Simulation summary

Calculations on Ba$_3$Ca$_2$Si$_2$N$_6$ (C2/c) with hybrid DFT (HSE06) yield an optical permittivity ε$_{opt}$ of 4.98, an index of refraction (n) of 2.23, a birefringence Δn of 0.040, a sub-bandgap reflectance of 0.145 and an optical polarizability of 30.4 Å³ per formula unit.

Experiment gives MgCl2 (R-3m) a refractive index of 1.675 (at 589 nm). With hybrid DFT (HSE06), we obtain for chloromagnesite (MgCl$_2$) an optical permittivity ε$_{opt}$ of 2.75, an index of refraction (n) of 1.66, a birefringence Δn of 0.069, a sub-bandgap reflectance of 0.061 and an optical polarizability of 5.84 Å³ per formula unit.

With hybrid DFT (HSE06), we obtain for HoFeO$_3$ (Pnma) (geometry: r2SCAN+U) (remark: on the structure from r²SCAN+U) an optical permittivity ε$_{opt}$ of 4.97.

Calculations on CaFe2O4-type BaHo$_2$O$_4$ with DFT (r2SCAN) yield an optical permittivity ε$_{opt}$ of 4.03, a phonon contribution to the static permittivity of 13.7, an index of refraction (n) of 2.01, a birefringence Δn of 0.030, a sub-bandgap reflectance of 0.112 and an optical polarizability of 12.9 Å³ per formula unit.

With DFT (r2SCAN), we obtain for CuZn$_2$AlSe$_4$ (I-42m) an optical permittivity ε$_{opt}$ of 6.73, a phonon contribution to the static permittivity of 2.58, an index of refraction (n) of 2.59, a birefringence Δn of 0.004, a sub-bandgap reflectance of 0.197 and an optical polarizability of 27.8 Å³ per formula unit.

Calculations on Sr$_2$GeSe$_4$ (P2$_1$) with r2SCAN and r2SCAN+rVV10 yield an optical permittivity ε$_{opt}$ of 5.40, a phonon contribution to the static permittivity of 5.88, an index of refraction (n) of 2.32, a birefringence Δn of 0.041, a sub-bandgap reflectance of 0.159 and an optical polarizability of 28.2 Å³ per formula unit.

With r2SCAN+U and HSE06, we obtain for Zn$_2$Fe$_3$VO$_8$ (C2/m) an optical permittivity ε$_{opt}$ of 4.82, a phonon contribution to the static permittivity of 10.1, an index of refraction (n) of 2.20, a birefringence Δn of 0.051, a sub-bandgap reflectance of 0.140 and an optical polarizability of 20.1 Å³ per formula unit.

With hybrid DFT (HSE06), we obtain for beta-Ca(BH$_4$)$_2$ (P4$_2$/m) an optical permittivity ε$_{opt}$ of 2.72, an index of refraction (n) of 1.65, a birefringence Δn of 0.031, a sub-bandgap reflectance of 0.060 and an optical polarizability of 8.50 Å³ per formula unit.

With hybrid DFT (HSE06), we obtain for KZnBH4Cl2 (No. 11) an optical permittivity ε$_{opt}$ of 2.43, an index of refraction (n) of 1.56, a birefringence Δn of 0.034, a sub-bandgap reflectance of 0.048 and an optical polarizability of 12.0 Å³ per formula unit.

With DFT (r2SCAN), we obtain for Cu$_3$POSe$_3$ (Cm) an optical permittivity ε$_{opt}$ of 9.00, a phonon contribution to the static permittivity of 2.98, an index of refraction (n) of 3.00, a birefringence Δn of 0.462, a sub-bandgap reflectance of 0.250 and an optical polarizability of 26.2 Å³ per formula unit.

With DFT (r2SCAN), we obtain for Ca$_2$Ga$_2$O$_5$ (Ima2) an optical permittivity ε$_{opt}$ of 3.62, a min. optical phonon freq. of 114 1/cm, a highest zone-centre vibrational frequency including the LO shift of 757 1/cm and a polar coupling factor 1/ε(∞) − 1/ε(0) of 0.202.

With DFT (r2SCAN), we obtain for Rb3Co(CN)6 (P21/c) an optical permittivity ε$_{opt}$ of 2.39, a phonon contribution to the static permittivity of 2.80, an index of refraction (n) of 1.55, a birefringence Δn of 0.016, a sub-bandgap reflectance of 0.046 and an optical polarizability of 24.0 Å³ per formula unit.

With hybrid DFT (HSE06), we obtain for HgAsP (R3m) an optical permittivity ε$_{opt}$ of 13.4, an index of refraction (n) of 3.66, a birefringence Δn of 0.633, a sub-bandgap reflectance of 0.326 and an optical polarizability of 14.2 Å³ per formula unit.

Calculations on TiTe$_3$O$_8$ (Ia-3) with hybrid DFT (HSE06) yield an optical permittivity ε$_{opt}$ of 4.53, a frequency of the lowest-lying optic mode at the zone centre of 9 1/cm and a highest zone-centre vibrational frequency including the LO shift of 893 1/cm.

With hybrid DFT (HSE06), we obtain for Ca$_2$IrO$_4$ (Pbca) an optical permittivity ε$_{opt}$ of 6.71, an index of refraction (n) of 2.59, a birefringence Δn of 0.736, a sub-bandgap reflectance of 0.196 and an optical polarizability of 13.8 Å³ per formula unit.

Experiment gives CrO(OH) (phase not stated) a refractive index of 1.975 (at 589 nm, along c). Calculations on CrO(OH) (R3m) with hybrid DFT (HSE06) yield an optical permittivity ε$_{opt}$ of 3.95, an index of refraction (n) of 1.99, a birefringence Δn of 0.148, a sub-bandgap reflectance of 0.109 and an optical polarizability of 4.07 Å³ per formula unit.